Computed values

Task: estimate the r2SCAN+rVV10 result for K₂LiVSe₄ (Fddd).
Answer: NN V–Se separation 2.28 Å, NN Li–Se separation 2.51 Å and NN K–Se separation 3.38 Å

Q: What does r2SCAN give for YMg₂Pd₄Sn (R-3m)?
A: The NN Pd–Sn separation is 2.71 Å, the NN Mg–Pd separation is 2.72 Å and the NN Y–Pd separation is 2.88 Å.

Task: estimate the r2SCAN result for Ba₈Rh₂Pd (C2/m).
Answer: NN Ba–Rh separation 2.74 Å and NN Ba–Pd separation 3.15 Å

Task: estimate the r2SCAN result for TiFeAl₂ (F-43m).
Answer: NN Fe–Al separation 2.61 Å, NN Ti–Al separation 2.61 Å and NN Ti–Fe separation 2.61 Å

Q: What does r2SCAN give for Pd₂Pt₂Cu₅ (P-1)?
A: The dNN(Cu–Cu) is 2.60 Å, the NN Pt–Cu separation is 2.61 Å and the NN Pd–Cu separation is 2.63 Å.

Task: estimate the r2SCAN+rVV10 result for Rb₂Hg₃I₈ (Cm).
Answer: NN Hg–I separation 2.70 Å and NN Rb–I separation 3.69 Å

Q: What does r2SCAN+rVV10 give for NaCaBiCl6 (P-31c)?
A: The NN Bi–Cl separation is 2.72 Å, the NN Ca–Cl separation is 2.73 Å and the NN Na–Cl separation is 2.82 Å.

Q: What does r2SCAN give for SrCa₅ (Cm)?
A: The dNN(Ca–Ca) is 3.89 Å.